At the r2SCAN level, Cu2HgSnSTe2Se in Cm (remark: without LO-TO splitting) shows a highest phonon wavenumber at q = 0 (without LO–TO splitting) of 289 cm⁻¹.

At the r2SCAN+rVV10 level, Mg3O(OH)4 in P-3m1 shows an energy above the convex hull of 17 meV atom⁻¹, an E_coh per atom of 4.50 eV per atom and a density ρ of 2.66 g/cm³.